Calculated properties

Q: What does DFT-r2SCAN give for Pd2PtSb (F-43m)?
A: The λ_dip (reflectance) is 400 nm and the reflectance R(λ_dip) is 36 %.